First-principles data

triclinic Tl₂HAsO₄ (space group P1) / DFT (r2SCAN) / electron mass (at 26° from the normal to the ac plane): 0.38 m_e / electron mass (at 11° from the normal to the ab plane): 0.39 m_e / electron mass (at 6° from a): 0.63 m_e
monoclinic Rh₃Sn₄ (space group C2/m) / DFT (r2SCAN) / states at Fermi level with spin-orbit coupling: 0.46 per eV per atom
IrCo6Pt (space group P-6m2) / PBEsol+DMFT / largest lasting moment of a d shell in the paramagnet: 0.736 μB / largest instantaneous moment of a d shell: 1.619 μB / mass enhancement of the quasiparticles: 1.970
tetragonal Zr₂Co₂Au (space group P4/mbm) / DFT (r2SCAN) / unscreened plasma energy of free electrons: 3.15 eV / least unscreened plasma energy over polarisations: 2.95 eV / lowest plasmon: 13.92 eV / sunlight absorbed by an opaque piece: 44 % / daylight through a 10 nm film: 18 % / width of hyperbolic range: 0.00 eV
AlSb0.491As0.509 (space group F-43m), random alloy / hybrid DFT (HSE06) / computed band gap: 1.8 eV
rhombohedral LiTbSe₂ (space group R3̄m), point defect v(Se), in the growth environment that most promotes this defect / r2SCAN with HSE06 band edges / formation energy with Fermi level in mid gap: 0.24 eV
Ca2Ni2Ir (space group C2/c) / DFT (r2SCAN) / nearest neighbours (Ni–Ir): 2.40 Å / nearest neighbours (Ca–Ni): 2.87 Å
rhombohedral SrNi₂Si (space group R3̄m) / SCAN+rVV10 / formation energy: -0.5 eV per atom
orthorhombic MoZn₅ (space group Cmmm) / DFT (r2SCAN) / mean energy of a set of vacancies: 0.87 eV
orthorhombic AgC₆F₅ (space group Cmcm) / r2SCAN+rVV10 / highest phonon frequency: 1647 cm-1 / mean phonon frequency: 608 cm-1 / Debye temperature of the mean phonon frequency: 1166 K / widest phonon gap: 195 cm-1 / zero point energy: 113.0 meV/atom / isochoric specific heat at 298 K: 0.640 J/(g K)
Ru(0001) on top of SrHfO₃(001) / r2SCAN+rVV10 with HSE06 band edges / electron barrier: 2.12 eV
amorphous Sb36Se33Te31 / r2SCAN+rVV10 (remark: a learned potential made the glass; its conductivities tend to be high) / Cahill-Pohl minimum thermal conductivity at 300 K: 0.25 W/(m K) / Cahill-Pohl minimum thermal conductivity at high temperature: 0.25 W/(m K) / longitudinal speed of sound: 2.24 km/s / transverse speed of sound: 1.20 km/s
cubic ordered Ga₀.₈₇₅Al₀.₁₂₅P (space group F4̄3m) / DFT (r2SCAN) / largest longitudinal e: 0.14 C/m² / largest longitudinal d: 1.0 pC/N / largest shear d: 1.7 pC/N / size of hydrostatic d: 0.0 pC/N / largest longitudinal g: 10.0 mV m/N / largest thickness coupling k2: 0.1 %
LiBaSb (space group P-6m2), on the lattice of LiBaAs / HSE06@PBE / computed smallest direct gap: 0.970 eV
tetragonal ordered Mg₀.₅Zn₀.₅Pd (space group P4/mmm) / DFT (r2SCAN) / volume: 15 Å³ per atom
tetragonal In₂SnSe (space group I4̄2d), CB electrons / r2SCAN+SOC (remark: The undoped crystal's own electrons and holes change the coefficient by 10 μV/K or more up to 10¹⁸ per cm³ at 300 K, up to 10¹⁸ at 600 K and up to 10¹⁹ at 900 K, and the second set's often at heavier doping and lower temperature too. Those values hang on the gap, and on giving electrons and holes the same relaxation time. r2SCAN can close a real gap) / Seebeck coefficient at 300 K (doping 1e+18 per cm³): -66 μV/K / Seebeck coefficient at 300 K (doping 1e+19 per cm³): -36 μV/K